Computed values

Compound; Symmetry; Theory; Result
ordered Hf₀.₅Ti₀.₅O₂; I4₁md; LDA; "cell volume (24 atoms) 266.3 Å³; volume per atom 11.10 Å³"
Mo3NbCN3; Amm2; TM; "cell volume 165.0 Å³; number of atoms in the cell 16"
radium nitride (RaN₂); C2/c; r²SCAN; "cell volume 242.0 Å³; number of formula units Z 4"
niobium iridium germanide (NbIrGe); P4̄2m; GGA-PBEsol; "cell volume 216.1 Å³; number of atoms in the cell 12"